SrHfP2 (R-3m) by RPA on RPBE's orbitals, for r²SCAN's lowest face => surface energy in the random phase approximation 0.73 J m⁻²